1. intermetallic CuIn in P6/mmm, no. 191: DFT-r2SCAN lowest optical phonon at the zone centre (negative if imaginary) 60.48 cm⁻¹, resistivity from phonons at 300 K (in the basal plane) 9.580 μΩ cm, resistivity from phonons at 300 K (along c) 7.264 μΩ cm, electron-phonon coupling constant λ 0.330, electrons' mean free path at 300 K 14.16 nm
2. intermetallic Fe5Ni in P4/mmm, no. 123: HISS (remark: not the ground state; doubtful: the run may have ended in a false, metastable or unconverged electronic or spin state) lowest optical phonon at the zone centre (negative if imaginary) -455.6 cm⁻¹
3. Sr3CuAg2As3 (strontium copper silver arsenide) in R32, no. 155, -3% (10-10) biaxial strain, out-of-plane dimension fixed: DFT-r2SCAN lowest optical phonon at the zone centre (negative if imaginary) 70.75 cm⁻¹
4. cubic antiperovskite Ca3GeO in Pm-3m, no. 221, at p = 4 GPa: DFT-r2SCAN (remark: doubtful) lowest optical phonon at the zone centre (negative if imaginary) 98.90 cm⁻¹